{"formula": "Na3PaNp2Te6", "sg": "C2/m", "xc": "HSE06 hybrid DFT", "calculated energy band gap [eV]": 0.00}
{"formula": "C8H6AgN3", "sg": "P21/c", "xc": "r²SCAN+rVV10", "formation energy from the elements [eV per atom]": 0.06}
{"formula": "Zr5CuSb3", "sg": "P63/mcm", "xc": "r2SCAN meta-GGA", "centroid of the Zr-projected phonon DOS [1/cm]": 161, "centroid of the Cu-projected phonon DOS [1/cm]": 144, "centroid of the Sb-projected phonon DOS [1/cm]": 138}
{"formula": "Ba2AmS6", "sg": "P42/nmc", "xc": "r²SCAN+rVV10", "average net Bader charge per Ba atom [e]": 1.50, "average net Bader charge per Am atom [e]": 1.80, "average net Bader charge per S atom [e]": -0.80}
{"formula": "Rb2SCl6", "sg": "Fm-3m", "xc": "DFT (PBEsol)", "lowest zone-center optical phonon frequency (negative if imaginary) [1/cm]": 53.87, "average electronic part of the relative permittivity": 3.738, "zero-frequency electronic refractive index (directional average)": 1.933, "linear birefringence (e-ray index minus o-ray index)": 0.000}
{"formula": "KNaTeCl6", "sg": "P312", "xc": "r²SCAN+rVV10", "Na quadrupolar coupling constant C_Q (absolute value) [MHz]": 0.602, "highest nuclear quadrupole resonance frequency of sodium [MHz]": 0.301, "V_zz at the Te nucleus [×10²¹ V/m²]": 0.086, "EFG asymmetry (Te)": 0.00, "V_zz at the Cl nucleus [×10²¹ V/m²]": 16.9, "EFG asymmetry (Cl)": 0.13}
{"formula": "Mn5CrO12", "sg": "C2/m", "xc": "r²SCAN+U+rVV10", "root-mean-square displacement of oxygen atoms along a at 298 K [Å]": 0.071, "rms displacement of O along the b axis at 298 K [Å]": 0.070, "rms vibrational amplitude of oxygen in the c direction at 298 K [Å]": 0.088}
{"formula": "Y6C2PTe3", "sg": "C2/m", "xc": "r2SCAN meta-GGA", "average net Bader charge per Y atom [e]": 1.79, "average net Bader charge per C atom [e]": -2.34, "average net Bader charge per P atom [e]": -1.99, "average net Bader charge per Te atom [e]": -1.36}